Calculations on triclinic C₄Cl₄S₃ (P-1, no. 2) (P = 1 GPa) with HSE06+D3 yield a computed direct gap Eg,dir of 3.231 eV and a hole conductivity effective mass (directional harmonic mean) of 3.609 m0.
With DFT (r2SCAN), we obtain for YbNiSn (Pnma) a ħω_p (intraband, unscreened) of 2.93 eV, a lowest unscreened intraband plasma energy over electric-field directions of 2.39 eV, a lowest-energy plasmon of 13.73 eV, a LSPR quality factor −ε′/ε″ (λ = 633 nm) of 0.11, a fraction of incident sunlight absorbed by an opaque specimen of 44 % and a visible light transmittance of a 10 nm film of 33 %.
Calculations on tetragonal In₈Sn (I4/mmm, no. 139) with DFT (r2SCAN) yield a Vzz(Sn) of 6.10 ×10²¹ V/m² and an asymmetry parameter η of the Sn EFG tensor of 0.00.
With DFT (r2SCAN), we obtain for tetragonal Ca₄SbAsO (I4mm, no. 107) (remark: signs depend on the cell's orientation) an ionic Pockels coefficient r13 of 1.36 pm/V, an ionic Pockels coefficient r51 of 0.12 pm/V and an ionic Pockels coefficient r33 of 0.08 pm/V.